bixbyite indium oxide in Ia-3, vacancy-Sn pair (Vac_In–Sn_In) by PBE0 (remark: the host may rearrange around Sn_In–v_In(+2); the host may rearrange around Sn_In–v_In(+1)) → (+2/+1) charge transition level above the VBM 0.97 eV
Ruddlesden–Popper Ti2Sr3O7 in I4/mmm, Ti interstitial by DD-RSH-CAM → (+1/0) charge transition level above the VBM 4.66 eV, (+1/0) charge transition level below the CBM 0.00 eV
polar orthorhombic zirconia, Ni interstitial by DD-RSH-CAM → (-1/-2) charge transition level above the VBM 6.15 eV, (-1/-2) charge transition level below the CBM 0.29 eV
La2SiO5 in P21/c, Si vacancy by r²SCAN with HSE06 band edges (remark: further charges may be stable) → (+3/+2) charge transition level above the VBM 0.77 eV, (+3/+2) charge transition level below the CBM 5.46 eV, (+2/0) charge transition level above the VBM 1.55 eV, (+2/0) charge transition level below the CBM 4.69 eV, (0/-2) charge transition level above the VBM 2.23 eV, (0/-2) charge transition level below the CBM 4.01 eV
BaSi2O5 (barium disilicate) in Pnma, N replacing O, 4c site (0.34, 0.25, 0.04) by HSE06 (remark: further charges may be stable) → (0/-1) charge transition level above the VBM 2.50 eV, (0/-1) charge transition level below the CBM 4.11 eV
MgCa2O3 in P-3m1, N replacing O, 2d (1/3, 2/3, z) with z = 0.85 by r²SCAN with HSE06 band edges → (+2/+1) charge transition level above the VBM 0.88 eV, (+2/+1) charge transition level below the CBM 4.85 eV, (+1/0) charge transition level above the VBM 1.22 eV, (+1/0) charge transition level below the CBM 4.51 eV
rhombohedral AlBiO3, N replacing O by HSE06 → (0/-1) charge transition level above the VBM 1.40 eV, (0/-1) charge transition level below the CBM 2.74 eV
Al14Ca11O32 in C2, O vacancy defect, 4c site (0.22, 0.3, 0.63) by r²SCAN with HSE06 band edges (remark: further charges may be stable) → (+2/+1) charge transition level above the VBM 2.46 eV, (+2/+1) charge transition level below the CBM 2.44 eV, (+1/0) charge transition level above the VBM 3.25 eV, (+1/0) charge transition level below the CBM 1.65 eV